Q: What does r2SCAN meta-GGA give for intermetallic Mg12Pd6Ga (R-3)?
A: The energy above the convex hull is 76 meV/atom, the energy of cohesion is 2.98 eV/atom, the D(EF) is 0.38 per eV per atom, the γ_band is 16.9 mJ/(mol K²) and the volumetric mass density is 4.88 g/cc.

Q: What does r2SCAN+rVV10 give for CuInTeS (I2_12_12_1)?
A: The phonon entropy Sph(50 K) is 25.6 J/(mol K), the phonon entropy Sph(100 K) is 62.4 J/(mol K), the phonon entropy Sph(200 K) is 117.6 J/(mol K), the phonon entropy Sph(298 K) is 154.4 J/(mol K), the phonon entropy Sph(600 K) is 222.0 J/(mol K) and the phonon entropy Sph(1000 K) is 272.4 J/(mol K).

Q: What does r2SCAN+rVV10 give for intermetallic Ba2Rh (C2/m)?
A: The energy above the convex hull is 19 meV/atom, the energy of cohesion is 3.60 eV/atom, the D(EF) is 0.66 per eV per atom, the γ_band is 4.68 mJ/(mol K²) and the volumetric mass density is 5.43 g/cc.

Task: estimate the PBEsol+DMFT result for VTe2 (vanadium telluride) (P6_3mc) ((0001) in-plane biaxial strain of +1.5%).
Answer: electronic specific heat coefficient Cel/T 16.497 mJ/(mol K²)

Experiment gives MoSi2 (I4/mmm) a Sommerfeld coefficient of 0.57 mJ/(mol K²) (low-temperature specific heat).
Task: estimate the PBEsol+DMFT result for MoSi2 (molybdenum silicide) (Cmcm).
Answer: electronic specific heat coefficient Cel/T 2.841 mJ/(mol K²)

Q: What does PBEsol+DMFT give for Ti2Ag (Fmmm)?
A: The electronic specific heat coefficient Cel/T is 5.463 mJ/(mol K²).

Task: estimate the r2SCAN meta-GGA result for intermetallic Cr2RhPt9 (P4/mmm).
Answer: energy above the convex hull 6 meV/atom, energy of cohesion 5.53 eV/atom, D(EF) 1.28 per eV per atom, γ_band 36.1 mJ/(mol K²), volumetric mass density 18.25 g/cc and formation energy per atom including spin-orbit coupling -0.221 eV/atom

Task: estimate the r2SCAN meta-GGA result for Sc3Fe2Si4 (scandium iron silicide) (C2/m).
Answer: energy above the convex hull 50 meV/atom, energy of cohesion 5.11 eV/atom, D(EF) 0.41 per eV per atom, γ_band 8.73 mJ/(mol K²) and volumetric mass density 4.21 g/cc

Q: What does PBEsol+DMFT give for NbCoNO (P4/nmm)?
A: The electronic specific heat coefficient Cel/T is 8.112 mJ/(mol K²).

Q: What does r2SCAN+rVV10 give for Cd4SeS3 (Pmn2_1)?
A: The Cv(50 K) is 75.2 J/(mol K), the Cv(100 K) is 128.0 J/(mol K), the Cv(200 K) is 173.6 J/(mol K), the Cv(298 K) is 186.4 J/(mol K), the Cv(600 K) is 196.0 J/(mol K) and the Cv(1000 K) is 198.4 J/(mol K).

Q: What does r2SCAN, quasi-harmonic to first order, at constant pressure, with the electrons' part, if any give for Ti4GaC2 (titanium gallium carbide) (Cmcm)?
A: The heat capacity at constant pressure at room temperature (r2SCAN) is 142.1 J/(mol K).

Task: estimate the r2SCAN meta-GGA result for θ-CuGa2 (P4/mmm).
Answer: energy above the convex hull 20 meV/atom, energy of cohesion 3.27 eV/atom, D(EF) 0.23 per eV per atom, γ_band 1.65 mJ/(mol K²) and volumetric mass density 7.40 g/cc

Task: estimate the r2SCAN meta-GGA result for intermetallic V12GaSn3 (Pmmm).
Answer: energy above the convex hull 20 meV/atom, energy of cohesion 4.45 eV/atom, D(EF) 0.65 per eV per atom, γ_band 24.3 mJ/(mol K²), volumetric mass density 7.03 g/cc and formation energy per atom including spin-orbit coupling -0.160 eV/atom

Q: What does r2SCAN+rVV10 give for La2BiTe (lanthanum bismuth telluride) (R-3m)?
A: The energy above the convex hull is 0.0 meV/atom, the energy of cohesion is 4.97 eV/atom, the D(EF) is 0.46 per eV per atom, the γ_band is 4.36 mJ/(mol K²), the volumetric mass density is 7.27 g/cc and the formation energy per atom including spin-orbit coupling is -1.583 eV/atom.

Task: estimate the r2SCAN meta-GGA result for Mg2Pd4AuTe (R-3m).
Answer: energy above the convex hull 89 meV/atom, energy of cohesion 3.69 eV/atom, D(EF) 0.29 per eV per atom, γ_band 5.44 mJ/(mol K²), volumetric mass density 9.92 g/cc and formation energy per atom including spin-orbit coupling -0.497 eV/atom

Q: What does a learned potential, harmonic, at constant volume, without any electrons' part, on a structure that the potential relaxed and DFT didn't give for ScGeTaN4 (P4_1)?
A: The harmonic heat capacity at 298 K by a learned potential is 124.6 J/(mol K).

Task: estimate the r2SCAN meta-GGA result for Au4AlGe (C2/c).
Answer: energy above the convex hull 129 meV/atom, energy of cohesion 3.57 eV/atom, D(EF) 0.33 per eV per atom, γ_band 4.68 mJ/(mol K²), volumetric mass density 13.63 g/cc and formation energy per atom including spin-orbit coupling -0.051 eV/atom

Q: What does r2SCAN meta-GGA give for intermetallic Sr2GaSn3 (Cm)?
A: The energy above the convex hull is 76 meV/atom, the energy of cohesion is 3.25 eV/atom, the D(EF) is 0.36 per eV per atom, the γ_band is 5.04 mJ/(mol K²), the volumetric mass density is 5.53 g/cc and the formation energy per atom including spin-orbit coupling is -0.545 eV/atom.

Task: estimate the r2SCAN+rVV10 result for Sn4As6P (Cc).
Answer: energy above the convex hull 109 meV/atom, energy of cohesion 3.22 eV/atom, D(EF) 0.27 per eV per atom, γ_band 7.0 mJ/(mol K²), volumetric mass density 5.50 g/cc and formation energy per atom including spin-orbit coupling 0.038 eV/atom

Q: What does PBEsol+DMFT give for intermetallic Pt7Co4 (P-1)?
A: The electronic specific heat coefficient Cel/T is 231.4 mJ/(mol K²).

When V (Im-3m) is measured, the cohesive energy is 5.28 eV per atom (heat of sublimation), the Sommerfeld coefficient is 9.82 mJ/(mol K²) and the density is 6100 kg/m³ (at STP).
Task: estimate the r2SCAN meta-GGA result for V (Im-3m).
Answer: energy above the convex hull 0.0 meV/atom, energy of cohesion 4.67 eV/atom, D(EF) 1.67 per eV per atom, γ_band 3.94 mJ/(mol K²) and volumetric mass density 6.38 g/cc

Task: estimate the r2SCAN meta-GGA result for amorphous iron-zirconium-silicon (77 at.% Fe, 11 at.% Zr and 12 at.% Si) (remark: a learned potential made the glass).
Answer: S_vib(300 K) 3.52 k_B per atom and zero-point vibrational energy 38.0 meV/atom

Task: estimate the r2SCAN meta-GGA result for intermetallic Mg4Pt2Ag (R-3m).
Answer: energy above the convex hull 6 meV/atom, energy of cohesion 3.65 eV/atom, D(EF) 0.35 per eV per atom, γ_band 5.81 mJ/(mol K²), volumetric mass density 7.85 g/cc and formation energy per atom including spin-orbit coupling -0.618 eV/atom

Task: estimate the r2SCAN+rVV10 result for intermetallic Ba2RhIr (R3m).
Answer: energy above the convex hull 37 meV/atom, energy of cohesion 4.67 eV/atom, D(EF) 0.79 per eV per atom, γ_band 7.48 mJ/(mol K²), volumetric mass density 6.68 g/cc and formation energy per atom including spin-orbit coupling -0.199 eV/atom